Within PET-OMat-S (machine-learned potential), NiCr4InSe8 (F-43m) is found to have a cell volume (Z = 4) of 1202 Å³ and a volume per atom of 21.46 Å³. Within DFT-LDA, indium(III) antimonide is found to have a cell volume (8 atoms) of 269.7 Å³ and a volume per atom of 33.71 Å³. Within HSE06 hybrid DFT, Mg2LiKH6 (C2/m) is found to have a cell volume (20 atoms) of 286.0 Å³ and a volume per atom of 14.30 Å³. Within r²SCANh, InNd4SbS9 (P43212) is found to have a cell volume (Z = 8) of 2916 Å³.